Simulation summary

Ca2Pt2Au [Immm] / r2SCAN / density of states at the Fermi energy including spin-orbit interaction: 0.32 per eV per atom
TaCoGe [Pnma], electron carriers / r2SCAN + spin-orbit coupling (remark: The undoped crystal's own electrons and holes change the coefficient by 10 μV/K or more up to 10²¹ per cm³ at 300 K, up to 10²¹ at 600 K and up to 10²¹ at 900 K, and the second set's often at heavier doping and lower temperature too. Those values, of which some even have their sign reversed, hang on the overlap, and on giving electrons and holes the same relaxation time. HSE06 gives these bands no gap) / absolute Seebeck coefficient S(T = 600 K) at doping level N = 1e+18 cm⁻³: -9 uV/K / absolute Seebeck coefficient S(T = 600 K) at doping level N = 1e+19 cm⁻³: -9 uV/K / absolute Seebeck coefficient S(T = 600 K) at doping level N = 1e+20 cm⁻³: -12 uV/K / absolute Seebeck coefficient S(T = 600 K) at doping level N = 1e+21 cm⁻³: -37 uV/K
Zn3Ta2Se3 [Pmc21], wavelength: 555, thickness: 200 / r2SCAN / b* color value (+ yellow, − blue): 1 / CIELAB chroma: 1 / solar absorption efficiency of a flat surface: 64 % / light transmittance τ_v of a layer of thickness 200 nm under daylight illumination: 0.00 % / bandwidth of hyperbolic dispersion: 0.00 eV / ΔR between polarizations at 555 nm: 0 points
InMo3Te3 [P6_3/m] / HSE06 / calculated VBM–CBM gap: 0.00 eV; vs observed: band gap = 0 eV (a metal, no gap)